Calculated properties

At the DFT (PBEsol) level, Sn₂Ge₂PAs₃ (C2, monoclinic) shows a cell volume (16 atoms) of 373.7 Å³.

According to DFT (r2SCAN), Zn₂TeS (I-42d, tetragonal) has a cell volume of 379.2 Å³, a number of formula units Z of 4 and a volume per atom of 23.70 Å³.